Within r2SCAN+U, LiFeMo₂O₈ [P-1] is found to have an elastic constant (C24) of -7.0 GPa, an elastic constant (C25) of 2.0 GPa, an elastic constant (C26) of -12.5 GPa, an elastic constant (C34) of 6.3 GPa, an elastic constant (C35) of 13.7 GPa and an elastic constant (C36) of -13.9 GPa.
CaBr₂·4H₂O [P-1] was studied in r2SCAN+rVV10, where its elastic constant (C44) equals 16.6 GPa, its elastic constant (C55) equals 10.2 GPa, its elastic constant (C66) equals 11.4 GPa, its elastic constant (C14) equals 1.8 GPa, its elastic constant (C15) equals 5.6 GPa and its elastic constant (C16) equals 6.3 GPa.
MgV₂O₅ [Cmcm] was studied in r2SCAN+U, where its elastic constant (C11) equals 197 GPa, its elastic constant (C12) equals 78.3 GPa, its elastic constant (C13) equals 110 GPa, its elastic constant (C22) equals 162 GPa, its elastic constant (C23) equals 53.6 GPa and its elastic constant (C33) equals 175 GPa.
ZrCoRu₂B [P4/mmm] was studied in r2SCAN meta-GGA, where its elastic constant (C11) equals 461 GPa, its elastic constant (C12) equals 122 GPa, its elastic constant (C13) equals 105 GPa, its elastic constant (C33) equals 431 GPa, its elastic constant (C44) equals 92.7 GPa and its elastic constant (C66) equals 126 GPa.
In₂BiAs [P-4m2] was studied in r2SCAN+rVV10, where its elastic constant (C11) equals 81.2 GPa, its elastic constant (C12) equals 21.7 GPa, its elastic constant (C13) equals 37.7 GPa, its elastic constant (C33) equals 66.4 GPa, its elastic constant (C44) equals 25.4 GPa and its elastic constant (C66) equals 13.5 GPa.
Sn₂O₃ (tin sesquioxide) [R-3] was studied in r2SCAN+rVV10, where its elastic constant (C15) equals -3.7 GPa.
Ag2BiGaS4 [Pmn21] was studied in r2SCAN meta-GGA, where its elastic constant (C11) equals 114 GPa, its elastic constant (C12) equals 47.3 GPa, its elastic constant (C13) equals 49.1 GPa, its elastic constant (C22) equals 51.7 GPa, its elastic constant (C23) equals 24.5 GPa and its elastic constant (C33) equals 69.5 GPa.
Within r2SCAN+U+rVV10, Rb₂CrCl₄ (rubidium tetrachlorochromate(II)) [I4/mmm] is found to have an elastic constant (C11) of 44.6 GPa, an elastic constant (C12) of 13.2 GPa, an elastic constant (C13) of 14.7 GPa, an elastic constant (C33) of 52.8 GPa, an elastic constant (C44) of 4.9 GPa and an elastic constant (C66) of 12.7 GPa.